Simulation summary

When Sc3PtC (Imma) is calculated with DFT (r2SCAN), the Drude plasma energy ħΩ_p is 1.99 eV, the √⟨v_F²⟩ is 1.68 ×10⁵ m/s, the resistivity–mean free path product (ρλ) is 24.8 ×10⁻¹⁶ Ω m², the plasma frequency along the direction where it is lowest is 1.40 eV, the maximum plasma frequency is 2.46 eV and the figure of merit ρλ along the optimal transport axis is 17.8 ×10⁻¹⁶ Ω m². We ran DFT (r2SCAN) on the lithium europium iron nitride LiEu2Fe2N3 (#15) and found that its Drude plasma energy ħΩ_p is 0.65 eV, its √⟨v_F²⟩ is 1.28 ×10⁵ m/s, its resistivity–mean free path product (ρλ) is 164 ×10⁻¹⁶ Ω m², its plasma frequency along the direction where it is lowest is 0.46 eV, its maximum plasma frequency is 0.79 eV and its figure of merit ρλ along the optimal transport axis is 129 ×10⁻¹⁶ Ω m². When the cobalt nickel arsenide Co6NiAs4 (#187) is calculated with DFT (r2SCAN), the Drude plasma energy ħΩ_p is 2.35 eV, the √⟨v_F²⟩ is 2.36 ×10⁵ m/s, the resistivity–mean free path product (ρλ) is 23.6 ×10⁻¹⁶ Ω m², the plasma frequency along the direction where it is lowest is 2.15 eV, the maximum plasma frequency is 2.70 eV and the figure of merit ρλ along the optimal transport axis is 16.4 ×10⁻¹⁶ Ω m². When Pd7InS2 (I4/mmm) is calculated with DFT (r2SCAN), the Drude plasma energy ħΩ_p is 3.34 eV, the √⟨v_F²⟩ is 3.39 ×10⁵ m/s, the resistivity–mean free path product (ρλ) is 16.1 ×10⁻¹⁶ Ω m², the plasma frequency along the direction where it is lowest is 3.02 eV, the maximum plasma frequency is 3.49 eV and the figure of merit ρλ along the optimal transport axis is 14.2 ×10⁻¹⁶ Ω m². When intermetallic LaMg9Ga3 (#12) is calculated with DFT (r2SCAN), the Drude plasma energy ħΩ_p is 4.35 eV, the √⟨v_F²⟩ is 6.58 ×10⁵ m/s, the resistivity–mean free path product (ρλ) is 18.5 ×10⁻¹⁶ Ω m², the plasma frequency along the direction where it is lowest is 3.45 eV, the maximum plasma frequency is 5.53 eV and the figure of merit ρλ along the optimal transport axis is 12.4 ×10⁻¹⁶ Ω m². When the titanium molybdenum silicide Ti4Mo2Si5 (#72) is calculated with DFT (r2SCAN), the Drude plasma energy ħΩ_p is 2.44 eV, the √⟨v_F²⟩ is 3.01 ×10⁵ m/s, the resistivity–mean free path product (ρλ) is 26.5 ×10⁻¹⁶ Ω m², the plasma frequency along the direction where it is lowest is 1.17 eV, the maximum plasma frequency is 3.12 eV and the figure of merit ρλ along the optimal transport axis is 17.1 ×10⁻¹⁶ Ω m². We ran DFT (r2SCAN) on intermetallic ZrCo4Al (#216) and found that its Drude plasma energy ħΩ_p is 3.30 eV, its √⟨v_F²⟩ is 2.15 ×10⁵ m/s, its resistivity–mean free path product (ρλ) is 10.7 ×10⁻¹⁶ Ω m² and its spin polarization of the current is 11 %. We ran DFT (r2SCAN) on the barium copper phosphide Ba3Cu4P4 (#164) and found that its Drude plasma energy ħΩ_p is 2.52 eV, its √⟨v_F²⟩ is 3.51 ×10⁵ m/s, its resistivity–mean free path product (ρλ) is 30.1 ×10⁻¹⁶ Ω m², its plasma frequency along the direction where it is lowest is 0.22 eV, its maximum plasma frequency is 3.09 eV and its figure of merit ρλ along the optimal transport axis is 20.1 ×10⁻¹⁶ Ω m². When CaBi2NbO8 (Cmmm) is calculated with DFT (r2SCAN), the Drude plasma energy ħΩ_p is 2.53 eV, the √⟨v_F²⟩ is 4.76 ×10⁵ m/s, the resistivity–mean free path product (ρλ) is 37.3 ×10⁻¹⁶ Ω m², the plasma frequency along the direction where it is lowest is 1.17 eV, the maximum plasma frequency is 3.16 eV and the figure of merit ρλ along the optimal transport axis is 23.5 ×10⁻¹⁶ Ω m². When the platinum germanide Pt8Ge (#139) is calculated with DFT (r2SCAN), the Drude plasma energy ħΩ_p is 5.57 eV, the √⟨v_F²⟩ is 4.02 ×10⁵ m/s, the resistivity–mean free path product (ρλ) is 7.22 ×10⁻¹⁶ Ω m², the plasma frequency along the direction where it is lowest is 5.46 eV, the maximum plasma frequency is 5.77 eV and the figure of merit ρλ along the optimal transport axis is 6.70 ×10⁻¹⁶ Ω m². When intermetallic ScMg (#129) is calculated with DFT (r2SCAN), the Drude plasma energy ħΩ_p is 3.84 eV, the √⟨v_F²⟩ is 4.83 ×10⁵ m/s, the resistivity–mean free path product (ρλ) is 17.9 ×10⁻¹⁶ Ω m², the plasma frequency along the direction where it is lowest is 2.35 eV, the maximum plasma frequency is 4.39 eV and the figure of merit ρλ along the optimal transport axis is 14.1 ×10⁻¹⁶ Ω m². When Ca2HfIr4Ge3 (P-4m2) is calculated with DFT (r2SCAN), the Drude plasma energy ħΩ_p is 3.07 eV, the √⟨v_F²⟩ is 4.00 ×10⁵ m/s, the resistivity–mean free path product (ρλ) is 21.8 ×10⁻¹⁶ Ω m², the plasma frequency along the direction where it is lowest is 2.06 eV, the maximum plasma frequency is 3.46 eV and the figure of merit ρλ along the optimal transport axis is 16.8 ×10⁻¹⁶ Ω m². We ran DFT (r2SCAN) on the neodymium cobalt boride Nd5Co19B6 (#191) and found that its Drude plasma energy ħΩ_p is 1.78 eV, its √⟨v_F²⟩ is 1.75 ×10⁵ m/s, its resistivity–mean free path product (ρλ) is 32.7 ×10⁻¹⁶ Ω m², its plasma frequency along the direction where it is lowest is 1.64 eV, its maximum plasma frequency is 1.85 eV and its figure of merit ρλ along the optimal transport axis is 28.4 ×10⁻¹⁶ Ω m². We ran DFT (r2SCAN) on ThCr2Si2-type PrCo2Si2 (I4/mmm) and found that its Drude plasma energy ħΩ_p is 3.79 eV, its √⟨v_F²⟩ is 4.19 ×10⁵ m/s, its resistivity–mean free path product (ρλ) is 15.0 ×10⁻¹⁶ Ω m², its plasma frequency along the direction where it is lowest is 3.38 eV, its maximum plasma frequency is 4.49 eV and its figure of merit ρλ along the optimal transport axis is 11.5 ×10⁻¹⁶ Ω m². We ran DFT (r2SCAN) on the gallium hafnium tantalum nitride GaHfTa2N2 (#194) and found that its Drude plasma energy ħΩ_p is 4.35 eV, its √⟨v_F²⟩ is 4.93 ×10⁵ m/s, its resistivity–mean free path product (ρλ) is 13.7 ×10⁻¹⁶ Ω m², its plasma frequency along the direction where it is lowest is 3.20 eV, its maximum plasma frequency is 4.82 eV and its figure of merit ρλ along the optimal transport axis is 11.6 ×10⁻¹⁶ Ω m². When the nickel ruthenium zinc nitride Ni2RuZnN (#123) is calculated with DFT (r2SCAN), the Drude plasma energy ħΩ_p is 3.99 eV, the √⟨v_F²⟩ is 3.69 ×10⁵ m/s, the resistivity–mean free path product (ρλ) is 12.6 ×10⁻¹⁶ Ω m², the plasma frequency along the direction where it is lowest is 2.48 eV, the maximum plasma frequency is 5.96 eV and the figure of merit ρλ along the optimal transport axis is 5.60 ×10⁻¹⁶ Ω m². When intermetallic Zr2Be2Cd (#65) is calculated with DFT (r2SCAN), the Drude plasma energy ħΩ_p is 3.48 eV, the √⟨v_F²⟩ is 4.04 ×10⁵ m/s, the resistivity–mean free path product (ρλ) is 17.3 ×10⁻¹⁶ Ω m², the plasma frequency along the direction where it is lowest is 1.99 eV, the maximum plasma frequency is 4.79 eV and the figure of merit ρλ along the optimal transport axis is 9.29 ×10⁻¹⁶ Ω m². When the calcium nickel arsenide Ca3Ni4As4 (#71) is calculated with DFT (r2SCAN), the Drude plasma energy ħΩ_p is 3.45 eV, the √⟨v_F²⟩ is 3.89 ×10⁵ m/s, the resistivity–mean free path product (ρλ) is 16.8 ×10⁻¹⁶ Ω m², the plasma frequency along the direction where it is lowest is 3.14 eV, the maximum plasma frequency is 4.01 eV and the figure of merit ρλ along the optimal transport axis is 12.8 ×10⁻¹⁶ Ω m². When GdRu2Si2 (I4/mmm) is calculated with DFT (r2SCAN), the Drude plasma energy ħΩ_p is 4.73 eV, the √⟨v_F²⟩ is 5.65 ×10⁵ m/s, the resistivity–mean free path product (ρλ) is 13.0 ×10⁻¹⁶ Ω m², the plasma frequency along the direction where it is lowest is 4.14 eV, the maximum plasma frequency is 5.73 eV and the figure of merit ρλ along the optimal transport axis is 9.19 ×10⁻¹⁶ Ω m². We ran DFT (r2SCAN) on TaCo (P63/mmc) and found that its Drude plasma energy ħΩ_p is 2.85 eV, its √⟨v_F²⟩ is 2.32 ×10⁵ m/s, its resistivity–mean free path product (ρλ) is 15.8 ×10⁻¹⁶ Ω m², its plasma frequency along the direction where it is lowest is 2.52 eV, its maximum plasma frequency is 3.42 eV and its figure of merit ρλ along the optimal transport axis is 11.3 ×10⁻¹⁶ Ω m². When the cobalt rhodium antimonide CoRh3Sb4 (#6) is calculated with DFT (r2SCAN), the Drude plasma energy ħΩ_p is 3.38 eV, the √⟨v_F²⟩ is 4.54 ×10⁵ m/s, the resistivity–mean free path product (ρλ) is 22.2 ×10⁻¹⁶ Ω m², the plasma frequency along the direction where it is lowest is 2.79 eV, the maximum plasma frequency is 3.68 eV and the figure of merit ρλ along the optimal transport axis is 18.7 ×10⁻¹⁶ Ω m². We ran DFT (r2SCAN) on the lanthanum magnesium copper germanide LaMgCuGe2 (#119) and found that its Drude plasma energy ħΩ_p is 3.15 eV, its √⟨v_F²⟩ is 3.83 ×10⁵ m/s, its resistivity–mean free path product (ρλ) is 21.7 ×10⁻¹⁶ Ω m², its plasma frequency along the direction where it is lowest is 2.93 eV, its maximum plasma frequency is 3.54 eV and its figure of merit ρλ along the optimal transport axis is 15.1 ×10⁻¹⁶ Ω m². When the indium selenide In3Se4 (#12) is calculated with r2SCAN+rVV10, the Drude plasma energy ħΩ_p is 2.74 eV, the √⟨v_F²⟩ is 6.68 ×10⁵ m/s, the resistivity–mean free path product (ρλ) is 45.9 ×10⁻¹⁶ Ω m², the plasma frequency along the direction where it is lowest is 1.50 eV, the maximum plasma frequency is 3.49 eV and the figure of merit ρλ along the optimal transport axis is 27.7 ×10⁻¹⁶ Ω m². We ran r2SCAN+rVV10 on intermetallic Y2AgBi4 (#115) and found that its Drude plasma energy ħΩ_p is 4.95 eV, its √⟨v_F²⟩ is 8.04 ×10⁵ m/s, its resistivity–mean free path product (ρλ) is 17.5 ×10⁻¹⁶ Ω m², its plasma frequency along the direction where it is lowest is 2.90 eV, its maximum plasma frequency is 5.70 eV and its figure of merit ρλ along the optimal transport axis is 13.6 ×10⁻¹⁶ Ω m². When VH2 (vanadium dihydride) (#139) is calculated with DFT (r2SCAN), the Drude plasma energy ħΩ_p is 3.97 eV, the √⟨v_F²⟩ is 3.08 ×10⁵ m/s, the resistivity–mean free path product (ρλ) is 10.4 ×10⁻¹⁶ Ω m², the plasma frequency along the direction where it is lowest is 3.92 eV, the maximum plasma frequency is 4.00 eV and the figure of merit ρλ along the optimal transport axis is 9.29 ×10⁻¹⁶ Ω m². We ran DFT (r2SCAN) on intermetallic Ti2Pt2InAl (#187) and found that its Drude plasma energy ħΩ_p is 2.93 eV, its √⟨v_F²⟩ is 3.28 ×10⁵ m/s, its resistivity–mean free path product (ρλ) is 20.7 ×10⁻¹⁶ Ω m², its plasma frequency along the direction where it is lowest is 2.60 eV, its maximum plasma frequency is 3.09 eV and its figure of merit ρλ along the optimal transport axis is 19.7 ×10⁻¹⁶ Ω m². When the scandium manganese silicide Sc2Mn3Si (#194) is calculated with DFT (r2SCAN), the Drude plasma energy ħΩ_p is 2.18 eV, the √⟨v_F²⟩ is 2.07 ×10⁵ m/s, the resistivity–mean free path product (ρλ) is 23.6 ×10⁻¹⁶ Ω m², the plasma frequency along the direction where it is lowest is 1.67 eV, the maximum plasma frequency is 2.94 eV and the figure of merit ρλ along the optimal transport axis is 14.3 ×10⁻¹⁶ Ω m². We ran DFT (r2SCAN) on intermetallic Hf2Pt3 (#63) and found that its Drude plasma energy ħΩ_p is 4.21 eV, its √⟨v_F²⟩ is 5.28 ×10⁵ m/s, its resistivity–mean free path product (ρλ) is 15.5 ×10⁻¹⁶ Ω m², its plasma frequency along the direction where it is lowest is 3.87 eV, its maximum plasma frequency is 4.41 eV and its figure of merit ρλ along the optimal transport axis is 13.8 ×10⁻¹⁶ Ω m². When intermetallic ZrRh2Ag (#123) is calculated with DFT (r2SCAN), the Drude plasma energy ħΩ_p is 4.17 eV, the √⟨v_F²⟩ is 3.64 ×10⁵ m/s, the resistivity–mean free path product (ρλ) is 11.9 ×10⁻¹⁶ Ω m², the plasma frequency along the direction where it is lowest is 3.62 eV, the maximum plasma frequency is 4.42 eV and the figure of merit ρλ along the optimal transport axis is 10.2 ×10⁻¹⁶ Ω m². We ran DFT (r2SCAN) on intermetallic La2Rh3PtSn4 (#115) and found that its Drude plasma energy ħΩ_p is 3.99 eV, its √⟨v_F²⟩ is 4.43 ×10⁵ m/s, its resistivity–mean free path product (ρλ) is 14.2 ×10⁻¹⁶ Ω m², its plasma frequency along the direction where it is lowest is 2.56 eV, its maximum plasma frequency is 4.54 eV and its figure of merit ρλ along the optimal transport axis is 10.9 ×10⁻¹⁶ Ω m². When B2CCe (#166) is calculated with DFT (r2SCAN), the Drude plasma energy ħΩ_p is 2.07 eV, the √⟨v_F²⟩ is 1.79 ×10⁵ m/s, the resistivity–mean free path product (ρλ) is 28.8 ×10⁻¹⁶ Ω m², the plasma frequency along the direction where it is lowest is 1.46 eV, the maximum plasma frequency is 2.31 eV and the figure of merit ρλ along the optimal transport axis is 23.4 ×10⁻¹⁶ Ω m². We ran DFT (r2SCAN) on the yttrium nickel gallium germanide Y2Ni4Ga3Ge (#115) and found that its Drude plasma energy ħΩ_p is 4.54 eV, its √⟨v_F²⟩ is 5.00 ×10⁵ m/s, its resistivity–mean free path product (ρλ) is 12.4 ×10⁻¹⁶ Ω m², its plasma frequency along the direction where it is lowest is 3.67 eV, its maximum plasma frequency is 4.92 eV and its figure of merit ρλ along the optimal transport axis is 10.4 ×10⁻¹⁶ Ω m².